Compound  Symmetry  Functional  Result
ScMn6Sn4Ge2  P6/mmm  r2SCAN meta-GGA  modulus of the manganese nuclear quadrupole coupling e²Qq/h 38.0 MHz; frequency of the uppermost Mn NQR line 10.5 MHz; principal EFG component Vzz at the Ge site -11.6 ×10²¹ V/m²; ηQ(Ge) 0.45; modulus of the germanium nuclear quadrupole coupling e²Qq/h 54.9 MHz; frequency of the uppermost Ge NQR line 9.01 MHz
C12H6MnN2O4  C2/c, No. 15  r²SCAN+rVV10  modulus of the nitrogen nuclear quadrupole coupling e²Qq/h 3.88 MHz; frequency of the uppermost N NQR line 3.07 MHz
PdSrGe  P2_13, No. 198  r2SCAN meta-GGA  modulus of the palladium nuclear quadrupole coupling e²Qq/h 131 MHz; frequency of the uppermost Pd NQR line 39.2 MHz; principal EFG component Vzz at the Ge site 6.81 ×10²¹ V/m²; ηQ(Ge) 0.00; modulus of the germanium nuclear quadrupole coupling e²Qq/h 32.3 MHz; frequency of the uppermost Ge NQR line 5.38 MHz
BiInRuO6  P-31c  r2SCAN meta-GGA  modulus of the indium nuclear quadrupole coupling e²Qq/h 109 MHz; frequency of the uppermost In NQR line 18.1 MHz; principal EFG component Vzz at the Ru site 0.41 ×10²¹ V/m²; ηQ(Ru) 0.00; modulus of the ruthenium nuclear quadrupole coupling e²Qq/h 4.53 MHz; frequency of the uppermost Ru NQR line 1.36 MHz
RuBi4Cl2  I4/m  r²SCAN+rVV10  modulus of the chlorine nuclear quadrupole coupling e²Qq/h 15.5 MHz; frequency of the uppermost Cl NQR line 8.85 MHz
MnVTiN  I4mm, No. 107  r2SCAN meta-GGA  modulus of the vanadium nuclear quadrupole coupling e²Qq/h 1.33 MHz; frequency of the uppermost V NQR line 0.284 MHz; principal EFG component Vzz at the Mn site -1.71 ×10²¹ V/m²; ηQ(Mn) 0.00; modulus of the manganese nuclear quadrupole coupling e²Qq/h 13.7 MHz; frequency of the uppermost Mn NQR line 4.10 MHz
YbNi2Ge  P63/mmc  r2SCAN meta-GGA  modulus of the germanium nuclear quadrupole coupling e²Qq/h 57.2 MHz; frequency of the uppermost Ge NQR line 9.54 MHz
Al3PdIr2Hf3  P-62m, No. 189  r2SCAN meta-GGA  modulus of the palladium nuclear quadrupole coupling e²Qq/h 149 MHz; frequency of the uppermost Pd NQR line 44.7 MHz; principal EFG component Vzz at the Al site 1.40 ×10²¹ V/m²; ηQ(Al) 0.36; modulus of the aluminum nuclear quadrupole coupling e²Qq/h 4.96 MHz; frequency of the uppermost Al NQR line 1.45 MHz
NiMg2La  Cmcm, No. 63  r2SCAN meta-GGA  modulus of the magnesium nuclear quadrupole coupling e²Qq/h 2.88 MHz; frequency of the uppermost Mg NQR line 0.775 MHz; principal EFG component Vzz at the Ni site 6.61 ×10²¹ V/m²; ηQ(Ni) 0.30; modulus of the nickel nuclear quadrupole coupling e²Qq/h 25.9 MHz; frequency of the uppermost Ni NQR line 13.1 MHz
TmCsS2  R-3m, No. 166  r²SCAN+rVV10  modulus of the sulfur nuclear quadrupole coupling e²Qq/h 0.618 MHz; frequency of the uppermost S NQR line 0.309 MHz
GaRuPuH2  Cmcm, No. 63  r2SCAN meta-GGA  modulus of the gallium nuclear quadrupole coupling e²Qq/h 15.3 MHz; frequency of the uppermost Ga NQR line 7.87 MHz; principal EFG component Vzz at the H site 0.59 ×10²¹ V/m²; ηQ(H) 0.19; modulus of the hydrogen nuclear quadrupole coupling e²Qq/h 0.041 MHz; frequency of the uppermost H NQR line 0.032 MHz
C10H14N8NiO2  C2/m  r²SCAN+rVV10  modulus of the oxygen nuclear quadrupole coupling e²Qq/h 6.80 MHz; frequency of the uppermost O NQR line 1.87 MHz
KNiAl2(PO4)3·2H2O  C2/c  r²SCAN+U  modulus of the nickel nuclear quadrupole coupling e²Qq/h 3.14 MHz; frequency of the uppermost Ni NQR line 1.77 MHz; principal EFG component Vzz at the Al site -0.69 ×10²¹ V/m²; ηQ(Al) 0.64; modulus of the aluminum nuclear quadrupole coupling e²Qq/h 2.45 MHz; frequency of the uppermost Al NQR line 0.688 MHz
ScSe2S  Cmcm  r²SCAN+rVV10  modulus of the sulfur nuclear quadrupole coupling e²Qq/h 5.11 MHz; frequency of the uppermost S NQR line 2.56 MHz
Cu2Sr  I4_1/amd, No. 141  r2SCAN meta-GGA  modulus of the copper nuclear quadrupole coupling e²Qq/h 23.1 MHz; frequency of the uppermost Cu NQR line 11.6 MHz
Rb2Bi2USe6  C2/m  r²SCAN+rVV10  modulus of the bismuth nuclear quadrupole coupling e²Qq/h 65.5 MHz; frequency of the uppermost Bi NQR line 10.9 MHz
C13H10CrO5S  P-1  r²SCAN+rVV10  modulus of the sulfur nuclear quadrupole coupling e²Qq/h 34.7 MHz; frequency of the uppermost S NQR line 18.6 MHz
CuAu2InO6  C2/c  r²SCAN+U+rVV10  modulus of the indium nuclear quadrupole coupling e²Qq/h 362 MHz; frequency of the uppermost In NQR line 60.0 MHz
Al2Ni2Si  P-3m1, No. 164  r2SCAN meta-GGA  modulus of the aluminum nuclear quadrupole coupling e²Qq/h 6.02 MHz; frequency of the uppermost Al NQR line 1.80 MHz; principal EFG component Vzz at the Si site 5.04 ×10²¹ V/m²; ηQ(Si) 0.00
Mn2Ru(CN)6  P-31m  r2SCAN meta-GGA  modulus of the nitrogen nuclear quadrupole coupling e²Qq/h 2.40 MHz; frequency of the uppermost N NQR line 1.80 MHz
InTi2S  R3m, No. 160  r2SCAN meta-GGA  modulus of the sulfur nuclear quadrupole coupling e²Qq/h 0.494 MHz; frequency of the uppermost S NQR line 0.247 MHz
Au2RbCs  Amm2, No. 38  r2SCAN meta-GGA  modulus of the rubidium nuclear quadrupole coupling e²Qq/h 7.66 MHz; frequency of the uppermost Rb NQR line 3.83 MHz
La2Ni4ZnSb3  P-4m2  r2SCAN meta-GGA  modulus of the zinc nuclear quadrupole coupling e²Qq/h 2.11 MHz; frequency of the uppermost Zn NQR line 0.633 MHz
MgHf2In3  Cmmm  r2SCAN meta-GGA  modulus of the hafnium nuclear quadrupole coupling e²Qq/h 808 MHz; frequency of the uppermost Hf NQR line 172 MHz